Simulation summary

Fe₃In₄RuSc₄ (Imm2)
functional: DFT-PBEsol
unit cell volume: 415.1 Å³
number of atoms in the cell: 24

MoNi₂Si₄Ti (P2/m)
functional: MACE-MPA-0 (machine-learned potential)
unit cell volume: 105.7 Å³
number of atoms in the cell: 8

Ni₆Pd₂Pt (C2/m)
functional: EAM (force field)
unit cell volume (Z = 2): 219.1 Å³

CdGeNa₂O₄ (Pc)
functional: DFT (r2SCAN)
unit cell volume (16 atoms): 232.8 Å³

C₈H₇CdFO₆ (P1̄)
functional: r2SCAN+rVV10
unit cell volume (Z = 2): 452.2 Å³
volume per atom: 9.830 Å³

MgS₇Zn₆ (R3m)
functional: PET-OMAD-S (machine-learned potential)
unit cell volume (hexagonal axes, 42 atoms): 826.4 Å³

F₆NiTl₂Zn (P4/mmm)
functional: r2SCAN+U
unit cell volume (10 atoms): 138.3 Å³

Nb6VAl (Cmmm)
functional: TM
unit cell volume (Z = 2): 271.7 Å³